compound  space group  method  result
Na$_2$BaSiO$_4$  I$\bar{4}$2m, No. 121  r2SCAN  O NQCC (absolute value) 2.39 MHz; highest-frequency O NQR line 0.702 MHz
MgHf2Zn2  P4/mbm  r2SCAN  Hf NQCC (absolute value) 1645 MHz; highest-frequency Hf NQR line 352 MHz; EFG V$_{zz}$ (Zn) -2.18 ×10²¹ V/m²; asymmetry parameter η of the Zn EFG tensor 0.10; Zn NQCC (absolute value) 6.42 MHz; highest-frequency Zn NQR line 1.92 MHz
ScNiZn4  Pmma  r2SCAN  Ni NQCC (absolute value) 14.8 MHz; highest-frequency Ni NQR line 7.39 MHz
alpha-PbO2-type CaCl$_2$  -  r2SCAN+rVV10  Cl NQCC (absolute value) 8.52 MHz; highest-frequency Cl NQR line 4.44 MHz
SrPdPtSn2  P4/nmm  r2SCAN  Pd NQCC (absolute value) 33.1 MHz; highest-frequency Pd NQR line 9.94 MHz
Zr$_2$NbRh$_5$  Pbam, No. 55  r2SCAN  Nb NQCC (absolute value) 42.2 MHz; highest-frequency Nb NQR line 6.80 MHz
ordered Ba$_{0.5}$Ca$_{0.5}$InSn  P$\bar{3}$m1, No. 164  r2SCAN  Ca NQCC (absolute value) 0.703 MHz; highest-frequency Ca NQR line 0.151 MHz; EFG V$_{zz}$ (In) 3.41 ×10²¹ V/m²; asymmetry parameter η of the In EFG tensor 0.00; In NQCC (absolute value) 63.6 MHz; highest-frequency In NQR line 10.6 MHz
ordered Zr$_2$Ga$_{0.5}$Al$_{0.5}$  P4/mcc, No. 124  r2SCAN  Ga NQCC (absolute value) 31.2 MHz; highest-frequency Ga NQR line 15.6 MHz; EFG V$_{zz}$ (Al) 1.50 ×10²¹ V/m²; asymmetry parameter η of the Al EFG tensor 0.00; Al NQCC (absolute value) 5.32 MHz; highest-frequency Al NQR line 1.60 MHz
LaCo2Ru  R-3m  r2SCAN  Co NQCC (absolute value) 74.4 MHz; highest-frequency Co NQR line 15.9 MHz; EFG V$_{zz}$ (Ru) 6.58 ×10²¹ V/m²; asymmetry parameter η of the Ru EFG tensor 0.00; Ru NQCC (absolute value) 73.2 MHz; highest-frequency Ru NQR line 22.0 MHz
CaLaPd$_4$Si$_4$  P4/mmm, No. 123  r2SCAN  La NQCC (absolute value) 4.54 MHz; highest-frequency La NQR line 0.974 MHz; EFG V$_{zz}$ (Pd) 1.62 ×10²¹ V/m²; asymmetry parameter η of the Pd EFG tensor 0.43; Pd NQCC (absolute value) 25.9 MHz; highest-frequency Pd NQR line 7.52 MHz
Bi2PdO4  P4/ncc  r2SCAN  O NQCC (absolute value) 3.88 MHz; highest-frequency O NQR line 1.14 MHz
Fr$_5$CuSb$_2$  R$\bar{3}$m, No. 166  r2SCAN+rVV10  Sb NQCC (absolute value) 1.75 MHz; highest-frequency Sb NQR line 0.526 MHz
TaNiAl  Imma, No. 74  r2SCAN  Ni NQCC (absolute value) 7.54 MHz; highest-frequency Ni NQR line 4.24 MHz; EFG V$_{zz}$ (Al) -0.57 ×10²¹ V/m²; asymmetry parameter η of the Al EFG tensor 0.90; Al NQCC (absolute value) 2.00 MHz; highest-frequency Al NQR line 0.538 MHz
ScVO2Cl2  Pmm2  r2SCAN+U+rVV10  V NQCC (absolute value) 8.68 MHz; highest-frequency V NQR line 1.82 MHz
NbMn3B2  P6/mmm  r2SCAN  Mn NQCC (absolute value) 59.7 MHz; highest-frequency Mn NQR line 17.5 MHz; EFG V$_{zz}$ (B) -0.92 ×10²¹ V/m²; asymmetry parameter η of the B EFG tensor 0.00; B NQCC (absolute value) 0.904 MHz; highest-frequency B NQR line 0.452 MHz
Ca$_2$Au$_5$Zn$_4$  Immm, No. 71  r2SCAN  Zn NQCC (absolute value) 15.2 MHz; highest-frequency Zn NQR line 4.53 MHz
K2UBr6  P-31m  r2SCAN+rVV10  Br NQCC (absolute value) 61.7 MHz; highest-frequency Br NQR line 30.9 MHz
C$_{11}$H$_{11}$BrN$_2$O$_2$S  P$\bar{1}$, No. 2  r2SCAN+rVV10  Br NQCC (absolute value) 601 MHz; highest-frequency Br NQR line 301 MHz
ordered Cs$_{0.5}$K$_{0.25}$Na$_{0.25}$Sn  Cmcm, No. 63  r2SCAN  K NQCC (absolute value) 1.73 MHz; highest-frequency K NQR line 0.908 MHz; EFG V$_{zz}$ (Na) -1.60 ×10²¹ V/m²; asymmetry parameter η of the Na EFG tensor 0.00; Na NQCC (absolute value) 4.02 MHz; highest-frequency Na NQR line 2.01 MHz
BaSrIn2  P4/mmm  r2SCAN  Sr NQCC (absolute value) 18.2 MHz; highest-frequency Sr NQR line 3.03 MHz; EFG V$_{zz}$ (In) -1.62 ×10²¹ V/m²; asymmetry parameter η of the In EFG tensor 0.00; In NQCC (absolute value) 30.2 MHz; highest-frequency In NQR line 5.04 MHz
CsNaThF$_6$  P$\bar{3}$, No. 147  r2SCAN  Na NQCC (absolute value) 3.99 MHz; highest-frequency Na NQR line 1.99 MHz; EFG V$_{zz}$ (Th) -17.8 ×10²¹ V/m²; asymmetry parameter η of the Th EFG tensor 0.00; Th NQCC (absolute value) 1338 MHz; highest-frequency Th NQR line 402 MHz
RbKCoBr$_4$  P2$_1$/m, No. 11  r2SCAN+U+rVV10  K NQCC (absolute value) 1.49 MHz; highest-frequency K NQR line 0.783 MHz; EFG V$_{zz}$ (Co) 0.95 ×10²¹ V/m²; asymmetry parameter η of the Co EFG tensor 0.34; Co NQCC (absolute value) 9.64 MHz; highest-frequency Co NQR line 2.04 MHz
BaMgMoF$_7$  P2$_1$/c, No. 14  r2SCAN+U  Mg NQCC (absolute value) 5.31 MHz; highest-frequency Mg NQR line 1.56 MHz; EFG V$_{zz}$ (Mo) -1.90 ×10²¹ V/m²; asymmetry parameter η of the Mo EFG tensor 0.92; Mo NQCC (absolute value) 1.01 MHz; highest-frequency Mo NQR line 0.270 MHz
TaV2Al4  I4/mmm  r2SCAN  V NQCC (absolute value) 6.68 MHz; highest-frequency V NQR line 1.43 MHz; EFG V$_{zz}$ (Al) -2.12 ×10²¹ V/m²; asymmetry parameter η of the Al EFG tensor 0.20; Al NQCC (absolute value) 7.52 MHz; highest-frequency Al NQR line 2.24 MHz